Calculations on CoLi₂O₁₂P₄ (space group P1̄) (element: Li) with HSE06 yield an average binding energy of lithium to the host lattice of 5.42 eV, a mean deinsertion voltage from the starting composition to the Li-free host of 5.42 V, a relative volume increase over the lattice with all lithium extracted of 9.7 %, an E_hull of the fully Li-depleted phase (that phase excluded from the hull) of 84 meV per atom and a calculated electronic band gap of the fully Li-deintercalated structure of 3.11 eV.